Calculated properties

Q: What does r²SCAN with spin–orbit coupling give for SnS (Fddd)?
A: The r2SCAN gap with SOC is 0.27 eV.
Experimentally, SnS (orthorhombic) has a band gap of 1.09 eV (indirect, bulk).

Q: What does r²SCAN+rVV10 give for Ba6TeSe3S2 (C2/m)?
A: The upper limit of the phonon spectrum is 216 1/cm, the highest longitudinal-optic mode frequency at the Brillouin zone centre is 216 1/cm, the average phonon frequency ⟨ω⟩ is 105 1/cm, the Debye temperature ΘD based on the mean phonon frequency ⟨ω⟩ is 202 K, the max. phononic bandgap width is 0 1/cm and the zero-point energy (ZPE) is 19.5 meV atom⁻¹.

Q: What does r2SCAN give for perovskite BaSnO3?
A: The ΔHf is -2.4 eV atom⁻¹.

Q: What does r²SCAN+rVV10 give for Cs2NaCmI6 (Fm-3m)?
A: The ΔHf is -1.6 eV atom⁻¹.

Task: estimate the r2SCAN result for Ca3Au8Sb3 (C2/m).
Answer: mean Bader effective charge QB of Ca 1.48 e, mean Bader effective charge QB of Au -0.59 e and mean Bader effective charge QB of Sb 0.09 e

Q: What does HSE06 give for Gd9Ti6NbO28 (P1)?
A: The calculated bandgap energy is 4.5 eV.

Task: estimate the r2SCAN result for BiAuO2 (C2/m).
Answer: elastic stiffness constant C46 5.6 GPa

Q: What does r2SCAN give for LaPd4In6 (P-6m2)?
A: The imaginary part of the interband dielectric function at 3 eV is 10 and the imaginary part of the interband dielectric function at 5 eV is 5.6.

Q: What does r²SCAN+rVV10 give for Y8Ge3Te4S (R-3m)?
A: The mean atomic volume is 27 Å3/atom.

Task: estimate the r2SCAN result for Sr2Pd3Sn (R-3m).
Answer: magnitude of the Pd quadrupole coupling constant 117 MHz, maximum palladium nuclear quadrupole resonance (NQR) frequency 34.8 MHz, Vzz(Sn) 3.64 ×10²¹ V/m² and EFG asymmetry (Sn) 0.00

Task: estimate the r²SCAN+rVV10 result for NH4NaPO3F·H2O (Pc).
Answer: effective mass of holes at 12° to the c-axis 13 m0 and hole effective mass along [010] 37 m0

Q: What does r2SCAN give for Ba3SrTi4O12 (I4mm)?
A: The convex hull distance ΔE_hull is 6 meV atom⁻¹, the E_coh per atom is 6.45 eV atom⁻¹ and the ρ is 5.77 g cm⁻³.

Q: What does r2SCAN give for W2Ru3Ir3 (Pm)?
A: The mean Bader effective charge QB of W is 1.15 e, the mean Bader effective charge QB of Ru is -0.11 e and the mean Bader effective charge QB of Ir is -0.66 e.

Task: estimate the r²SCAN+U result for RbPu2F8 (C2/m).
Answer: site-projected magnetic moment of Pu 4.02 μB

Task: estimate the PBEsol with spin–orbit coupling result for In2BiTe (R-3m).
Answer: superconducting gap Δ 0.43 meV, superconducting gap spread 17 %, superconducting London penetration depth 47 nm, coherence length ξ 230 nm, Sommerfeld constant γ including the electron-phonon factor (1 + λ) 8.3 mJ/(K² mol of formula units) and sum of the spin-up and spin-down DOS at the Fermi energy 0.49 per eV per atom

Q: What does r2SCAN give for La5RhAg4 (P4/mmm)?
A: The unscreened Drude plasma energy is 3.94 eV, the smallest principal Drude plasma energy ħω_p is 3.57 eV, the position of the lowest plasmon resonance is 10.74 eV, the absorptance averaged over the solar spectrum in the opaque limit is 42 %, the daylight transmission at 10 nm thickness is 30 % and the width of the hyperbolic frequency range is 0.00 eV.

Q: What does r2SCAN give for VFe2 (I4/mmm)?
A: The volume dependence of the magnetic moment, ∂ln m/∂ln V is 1.23 and the bulk modulus under hydrostatic loading is 157 GPa.

Q: What does r2SCAN give for La4PdSn3 (Pmm2)?
A: The magnetic moment per atom is 0.0 μB/atom.

Q: What does HSE06 with spin–orbit coupling give for holes in the valence band of Ca3ZnO4 (Cmmm)?
A: The peak relaxation-time-normalized power factor at room temperature is 26 ×10¹⁰ W/(m K² s), the peak relaxation-time-normalized power factor at 600 K is 57 ×10¹⁰ W/(m K² s) and the peak relaxation-time-normalized power factor at 900 K is 66 ×10¹⁰ W/(m K² s).

Q: What does M05 give for PbBi2S4 (R-3m)?
A: The calculated direct band gap is 2.273 eV.

Task: estimate the r2SCAN result for CaMgB14 (Imma).
Answer: average self-force constant of Ca 122 N/m, average self-force constant of Mg 203 N/m and average self-force constant of B 328 N/m

Task: estimate the HSE06 result for K2Fe(SO4)2·2H2O (P-1).
Answer: calculated bandgap energy 4.3 eV

Task: estimate the r2SCAN result for CaYCuSi3 (Fmmm).
Answer: mean atomic volume 19 Å3/atom

Q: What does r2SCAN give for ScW2Mo3 (P4/mmm)?
A: The scandium 3d density of states at the Fermi energy per eV per scandium atom is 0.68, the tungsten 5d density of states at the Fermi energy per eV per tungsten atom is 0.27 and the molybdenum 4d density of states at the Fermi energy per eV per molybdenum atom is 0.74.

Q: What does r2SCAN give for KInO2 (P63/mmc) (-1% biaxial strain in the (11-20) plane)?
A: The softest optical mode frequency at q = 0 (negative if unstable) is 56.62 1/cm, the average electronic part of the relative permittivity is 3.602 and the directionally averaged long-wavelength refractive index is 1.898.

Task: estimate the r2SCAN result for La3Rh4Ge4 (Immm).
Answer: shortest Rh–Ge distance 2.46 Å, shortest La–Rh distance 3.18 Å and shortest La–Ge distance 3.19 Å

Q: What does r²SCAN+rVV10 with HSE06 band edges give for MgB4(100) deposited on ZnTiO3(0001)?
A: The band offset VBM(MgB4) − VBM(ZnTiO3) is 3.99 eV and the band offset CBM(MgB4) − CBM(ZnTiO3) is -0.09 eV.

Task: estimate the r²SCAN with HSE06 band edges result for S on O's site in pyrite-type SnO2 (Pa-3) (remark: further charges may be stable).
Answer: emission linewidth at room temperature for hole capture by the 0 charge state 0.57 eV

Q: What does LDA+U give for Cs2MnCdBr6 (P-3m1) (1/1 superlattice)?
A: The mean atomic volume is 30 Å3/atom.

Q: What does PBEsol+DMFT give for CoPt2Al4(0001) (R-3m) (6.8 Å slab)?
A: The largest long-lived d-shell local moment in the paramagnetic state is 0.078 μB, the instantaneous d-shell moment (maximum over sites) is 1.363 μB and the quasi-particle mass in units of the bare band mass is 1.127.

Task: estimate the HSE06 result for C on O's site next to Ca on Ga's site in β-Ga2O3 (C2/m).
Answer: binding energy (n-type limit, EF = Ec, energy cost of separating the pair) -1.23 eV and binding energy (neutral pair from neutral constituents, energy cost of separating the pair) 1.90 eV

Task: estimate the r²SCAN with spin–orbit coupling result for holes in the valence band of Nb2O3 (R-3) (remark: The undoped crystal's own electrons and holes change the coefficient by 10 μV/K or more up to 10¹⁸ per cm³ at 300 K, up to 10²⁰ at 600 K and up to 10²⁰ at 900 K, and the second set's often at heavier doping and lower temperature too. Those values hang on the gap, and on giving electrons and holes the same relaxation time. r2SCAN usually makes a gap too narrow. HSE06 gives these bands a gap of 0.49 eV).
Answer: S (600 K, doping 1e+18 cm⁻³) 181 μV K⁻¹, S (600 K, doping 1e+19 cm⁻³) 187 μV K⁻¹, S (600 K, doping 1e+20 cm⁻³) 177 μV K⁻¹ and S (600 K, doping 1e+21 cm⁻³) 55 μV K⁻¹